crystal, space group, theory, result
K2PdCl3Br, Amm2, PET-OMat-S (machine-learned potential), unit cell volume (Z = 2) 449.6 Å³; volume per atom 32.11 Å³
Mg6Pt2Ag, P-3m1, MACE-MPA-0 (machine-learned potential), unit cell volume 161.4 Å³; number of atoms in the cell 9